DFT (PBEsol) gives Nb3TiC4 in Pm-3m, cubic (remark: doubtful) an E_mix (ref. TiC and NbC, both Fm-3m) of -29.30 meV/atom.